Simulation summary

r2SCAN+rVV10 gives MnSnS3 [Pnma, orthorhombic] a saturation magnetization of 0.35 T and a spin polarization P at the Fermi energy of 81 %.
r²SCAN predicts that ZnIrF6 [R-3, rhombohedral] has a saturation magnetization of 0.12 T.
r²SCAN predicts that Co3Pt7 [C2/m, monoclinic] has a saturation magnetization of 0.72 T.
r²SCAN gives Al2Ti7O15 [C2/m, monoclinic] a saturation magnetization of 0.15 T and a spin polarization P at the Fermi energy of 89 %.
r²SCAN predicts that TlPb2OsO6 [P2_1/c, monoclinic] has a saturation magnetization of 0.075 T and a spin polarization P at the Fermi energy of 98 %.
r2SCAN+rVV10 predicts that Ag2ReCl7 [C2/c, monoclinic] has a saturation magnetization of 0.090 T and a spin polarization P at the Fermi energy of 100 %.
r2SCAN+U gives MgFe2SbO6 [P1, triclinic] a saturation magnetization of 0.11 T.
r²SCAN gives ZrNi2Ir [Pmmn, orthorhombic] a saturation magnetization of 0.12 T and a spin polarization P at the Fermi energy of -48 %.
r²SCAN gives Fe4Pd3Pt [Pmma, orthorhombic] a saturation magnetization of 1.48 T and a spin polarization P at the Fermi energy of -61 %.
r²SCAN predicts that Sc2C [P6_3/mmc, hexagonal] has a saturation magnetization of 0.058 T and a spin polarization P at the Fermi energy of -7 %.
r²SCAN gives YTiAl4 [F-43m] a saturation magnetization of 0.11 T and a spin polarization P at the Fermi energy of -83 %.
r2SCAN+U gives ZnCr3O(PO4)3 [P2_1/m, monoclinic] a saturation magnetization of 0.15 T.
r²SCAN predicts that Ti3SnO [Pm-3m, cubic] has a saturation magnetization of 0.52 T and a spin polarization P at the Fermi energy of -9 %.
r2SCAN+U gives UNpO4 [R-3m, rhombohedral] a saturation magnetization of 0.72 T.
r²SCAN gives MnRh3Al2 [P-3m1, trigonal] a saturation magnetization of 0.66 T and a spin polarization P at the Fermi energy of 16 %.
r2SCAN+U predicts that Li4V2(HPO4)3(PO4) [P1, triclinic] has a saturation magnetization of 0.20 T and a spin polarization P at the Fermi energy of 100 %.
r²SCAN predicts that Ca2PdGa [P21/m] has a saturation magnetization of 0.035 T and a spin polarization P at the Fermi energy of -19 %.
r²SCAN predicts that CuFeS4 [P2/m, monoclinic] has a saturation magnetization of 0.036 T and a spin polarization P at the Fermi energy of -6 %.
r2SCAN+rVV10 predicts that K3CuCl5 [Ibam, orthorhombic] has a saturation magnetization of 0.049 T.
r²SCAN predicts that Sc4Co [I4_1/amd, tetragonal] has a saturation magnetization of 0.092 T and a spin polarization P at the Fermi energy of 21 %.
r²SCAN predicts that CaYCo4 [F-43m, cubic] has a saturation magnetization of 0.62 T and a spin polarization P at the Fermi energy of -81 %.
r²SCAN gives Sr3EuN2Cl2 [Cm, monoclinic] a saturation magnetization of 0.45 T.
r²SCAN gives Rb2MnSc2S6 [C2/m] a saturation magnetization of 0.13 T.
r2SCAN+U predicts that Sr4ScV3O12 [I4/mmm, tetragonal] has a saturation magnetization of 0.098 T.